Calculated properties

Calculations on cubic FSi$_{64}$ (space group No. 215) with r2SCAN meta-GGA yield a states at the Fermi level of 0.10 per eV per atom.
Calculations on tetragonal Ba$_2$O$_2$SbSe$_2$ (space group No. 139) with r2SCAN meta-GGA yield a bulk modulus of 56 GPa.
Calculations on BeO (space group P42/mnm) (at 300 K) with r2SCAN meta-GGA yield a frequency below which heat is carried (50%) of 259 cm-1 and a frequency below which heat is carried (90%) of 474 cm-1.
Calculations on a neutral titanium-site vacancy in trigonal Pt$_2$S$_2$Se$_4$Ti (space group No. 164) (supercell of 36 atoms) with vdW-DF2 (remark: doubtful: the average over energy may be far from the value at the Fermi level itself, and can even change the other way) yield a density of states within about 0.4 eV of the Fermi level of 0.360 states/eV per atom.
With r2SCAN meta-GGA, we obtain for tetragonal Fe$_4$Ga$_8$Y (space group No. 139) an energy of formation of -0.24 eV/atom.
With r2SCAN+rVV10, we obtain for the (110) surface of DySb (space group Fm-3m) (ending in half a plane of DySb over DySb) a surface energy of 1.14 J/m2.
With r2SCAN meta-GGA, we obtain for alpha-Al2O3 (space group R-3c) (no spin) an energy of formation of -3.31 eV/atom. Experimentally, Al2O3 (hexagonal, R-3c) has a formation enthalpy of -1675 kJ/mol, or -3.472 eV/atom (298.15 K).
With DFT (PBEsol), we obtain for tetragonal K$_2$Mg$_2$PSb (space group No. 99) (remark: doubtful) a hole mass (harmonic mean over directions) of 0.557 m_e.
Calculations on orthorhombic Ru$_5$SbSc$_6$ (space group No. 71) with r2SCAN meta-GGA yield a resistivity times mean free path along worst axis of 37.3 ×10⁻¹⁶ Ω m².
With HSE06 hybrid DFT, we obtain for a copper-site vacancy in stannite CuGaSe$_4$Zn$_2$ (space group No. 121) a transition level above valence band (0/-1) of 0.06 eV and a transition level below conduction band (0/-1) of 1.74 eV.
With r2SCAN meta-GGA, we obtain for orthorhombic CsO$_6$PuTe (space group No. 74) an electron density of states mass of 5.2 m_e, an effective density of conduction states at 300 K of 3e+20 per cm³, a distance to the next conduction band of its spin of 0.28 eV, a hole mass of 4.8 m_e, a hole density of states mass of 5.0 m_e and an effective density of valence states at 300 K of 2.8e+20 per cm³.
With r2SCAN+rVV10, we obtain for triclinic C$_{26}$H$_{16}$F$_8$P$_2$ (space group No. 2) an energy above hull of 321 meV/atom, a cohesive energy of 5.15 eV/atom and a density of 1.67 g/cm³.
With r2SCAN meta-GGA, we obtain for a cadmium dopant on an aluminum site (next to 6 Ca and 3 Mg) in hexagonal AlCaMg (space group No. 189) (1 out of 9) a mean distance from the doped site to its 9 nearest neighbours of 3.193 Å and a change in volume per atom of 1.172 %.
With DFT (PBEsol), we obtain for AlN (space group Fm-3m) a computed band gap of 4.46 eV. Measurements on AlN (2H, P63mc) find a band gap of 6.2 eV (300 K).
Calculations on F on O's site in Sr2CaMoO6 (space group P21/c) (site 4e at 0.36 0.23 0.05, in the growth that favours it most) with r2SCAN with HSE06 band edges (remark: further charges may be stable) yield a formation energy with Fermi level in mid gap of -1.14 eV.
Calculations on α-BaO$_8$P$_2$Ti with r2SCAN meta-GGA yield a density of 3.74 g/cm³, an energy above competing phases of -33 meV/atom and a cohesive energy of 5.99 eV/atom.